| Compound | Space group | Method | Remark | Mixing enthalpy with respect to P2/m BiSbSeTe<sub>2</sub> and P2/m BiSbSTe<sub>2</sub> [meV per atom] |
|---|---|---|---|---|
| Bi2Sb2SeSTe4 | P2/m | SCAN | doubtful: it includes the strain energy of another functional's geometry | 3.654 |